At the r2SCAN+U level, Cr2MnO8 (P-1) shows a crystal density of 3.19 g/cm³ and a formation energy with respect to competing phases of 47 meV atom⁻¹.
At the vdW-DF level, a 2D slab of rhombohedral graphite (carbon) (4 layers) shows a cleaving energy of 0.7 J m-2.
According to DFT (LDA), WTaS2Se2 (Pm) has a density of states within about 0.4 eV of the Fermi energy of 0.423 states/eV per atom.
According to DFT-r2SCAN, Pb3NiZr5 (P63/mcm) has an E_f of -0.4 eV/atom.